DFT results

Q: What does r²SCAN+rVV10 give for KLiZnS2 (space group I-4m2)?
A: The lattice thermal conductivity in its best direction at 300 K by the Boltzmann equation in r2SCAN is 4.31 W/(m K) and the share of the lattice thermal conductivity in r2SCAN with dispersion forces at 300 K that is left in grains of 50 nm is 64.7 %.

Q: What does r2SCAN give for SrLa4Au5 (space group P4/mmm, tetragonal)?
A: The unscreened plasma energy of free electrons is 4.60 eV, the least unscreened plasma energy over polarisations is 3.96 eV, the lowest plasmon is 10.46 eV, the plasmonic quality −ε1/ε2 at 633 nm is 0.44, the sunlight absorbed by an opaque piece is 37 % and the daylight through a 10 nm film is 41 %.

Task: estimate the r2SCAN result for SrMg8Ag4 (space group I4/mmm, tetragonal).
Answer: resistivity times mean free path along worst axis 14.0 ×10⁻¹⁶ Ω m²

Task: estimate the HSE06 + spin-orbit coupling result for holes in the valence band of MgBeSi2As4 (space group I-4, tetragonal).
Answer: highest power factor over relaxation time (with a coefficient of at least 100 microvolt per K, 300 K) 8.9 ×10¹⁰ W/(m K² s) and highest power factor over relaxation time (with a coefficient of at least 100 microvolt per K, 600 K) 37 ×10¹⁰ W/(m K² s)

Task: estimate the r²SCAN+rVV10 with HSE06 band edges result for a Se-on-Te antisite in SbAsTeSe2 (space group R3m, rhombohedral) (defect formation energy minimized over growth conditions).
Answer: formation energy with Fermi level at valence band top (charge 0) 0.24 eV

Q: What does r²SCAN+rVV10 give for LaRuF7 (space group P2_12_12_1, orthorhombic)?
A: The density is 5.67 g/cm³, the energy above competing phases is 39 meV/atom and the cohesive energy is 4.97 eV/atom.

Task: estimate the r²SCAN + spin-orbit coupling result for Sc5FeCu4 (space group P4/mmm, tetragonal).
Answer: orbital moments (spins along a, Fe) 0.057 μB

Task: estimate the r²SCAN+U result for Co3Se4O10Cl2 (space group C2/m, monoclinic).
Answer: elastic constant (C44) 28.6 GPa, elastic constant (C55) 27.2 GPa, elastic constant (C66) 21.3 GPa, elastic constant (C15) 5.4 GPa, elastic constant (C25) 6.3 GPa and elastic constant (C35) 10.4 GPa

Task: estimate the r2SCAN result for BaFeRuP2 (space group I-4m2, tetragonal) (remark: The state that began with all its spins parallel has moments of quite other sizes, and lies 129 meV per spin above this order in r2SCAN, which is far less than in the model. So its spins don't follow the model, and none of these values can be relied on).
Answer: Neel temperature 494 K, mean field temperature 1160 K, Curie Weiss temperature -979 K, magnon bandwidth 382 meV and fastest magnon speed 140 km/s

Task: estimate the r2SCAN result for ZrAuAl (space group P6_3/mmc, hexagonal).
Answer: lattice constant a 4.429 Å, lattice constant c 6.502 Å, density 9.476 g/cm³, mean distance to the nearest neighbour 2.715 Å, shortest distance from Au to its first shell of neighbours 2.557 Å and longest distance from Au to its first shell of neighbours 2.557 Å

Task: estimate the r²SCAN+rVV10 result for C16H13IOSe (space group P-1, triclinic).
Answer: energy above hull 218 meV/atom, cohesive energy 5.02 eV/atom, density 2.05 g/cm³ and formation energy with spin-orbit coupling 0.006 eV/atom

Q: What does r²SCAN+rVV10 give for Rb3Ce2PaSe6 (space group C2/m, monoclinic)?
A: The electrons per atom (filled shells, Pa 5f) is 1.9, the band centre from the Fermi level (filled shells, Pa 5f) is -1.10 eV, the electrons per atom (filled shells, Se 4p) is 4.8 and the band centre from the Fermi level (filled shells, Se 4p) is -3.77 eV.